First-principles data

We ran r²SCAN on Nb2Ni9Ag (P4/mmm) and found that its nearest neighbours (Nb–Ni) is 2.49 Å, its nearest neighbours (Ni–Ni) is 2.54 Å and its nearest neighbours (Ni–Ag) is 2.57 Å.

We ran r²SCAN on ZrRhSi (#11) and found that its nearest neighbours (Rh–Si) is 2.42 Å and its nearest neighbours (Zr–Si) is 2.75 Å.